At the DFT-r2SCAN level, BiHfGe2O8 in I-4m2 shows an elastic constant (C11) of 316 GPa, an elastic constant (C12) of 66.5 GPa, an elastic constant (C13) of 126 GPa, an elastic constant (C33) of 389 GPa, an elastic constant (C44) of 75.9 GPa and an elastic constant (C66) of 31.4 GPa.